Ni$_{3}$Co$_{3}$W$_{2}$ (R32, rhombohedral)
functional: DFT-r2SCAN
unit cell volume (hexagonal axes): 279.5 Å³
number of atoms in the cell: 24

AlScCu$_{2}$O$_{4}$ (P-6m2, hexagonal)
functional: MACE-MPA-0 (machine-learned potential)
unit cell volume (16 atoms): 187.4 Å³

TiRuCN (P6$_{3}$mc, hexagonal)
functional: DFT-PBEsol
unit cell volume (8 atoms): 80.69 Å³

Zr$_{2}$I$_{5}$F (Amm2, orthorhombic)
functional: vdW-DF3-opt2
unit cell volume (Z = 2): 587.5 Å³
volume per atom: 36.72 Å³

NdLiP$_{4}$N$_{8}$ (Pnma, orthorhombic)
functional: DFT-r2SCAN
unit cell volume (56 atoms): 629.4 Å³

PtRuSc$_{2}$ (P4/mmm, tetragonal)
functional: vdW-DF3-opt1
unit cell volume: 66.23 Å³
number of formula units Z: 1

FeO$_{2}$ (C2/m, monoclinic)
functional: r2SCAN+U
unit cell volume: 132.1 Å³
number of formula units Z: 4

bcc Mg
functional: DFT-PBEsol
unit cell volume: 44.85 Å³
number of atoms in the cell: 2

3R-NbS$_{2}$
functional: rVV10
unit cell volume (hexagonal axes): 180.0 Å³
number of atoms in the cell: 9

ordered W$_{0.75}$Mo$_{0.25}$Si$_{2}$ (C2/m, monoclinic)
functional: DFT-PBEsol
unit cell volume (24 atoms): 321.3 Å³

Nb$_{2}$EuBaO$_{6}$ (P4/mmm, tetragonal)
functional: DFT-r2SCAN
unit cell volume (10 atoms): 134.3 Å³
volume per atom: 13.43 Å³

K2Sc2TeSeS2 (Cm)
functional: DFT-PBEsol
unit cell volume (16 atoms): 402.6 Å³

WTaS$_{2}$Se$_{2}$ (P-6m2, hexagonal)
functional: PBE+D3(BJ)
unit cell volume (6 atoms): 115.7 Å³

Ir$_{2}$Np$_{2}$Si (I4/mmm, tetragonal)
functional: DFT-r2SCAN
unit cell volume (10 atoms): 198.4 Å³

LaAlSe2 (P21/m)
functional: DFT-r2SCAN
unit cell volume (8 atoms): 196.3 Å³

antiperovskite CdNi$_{3}$N
functional: DFT-r2SCAN
unit cell volume: 55.60 Å³
number of atoms in the cell: 5
volume per atom: 11.12 Å³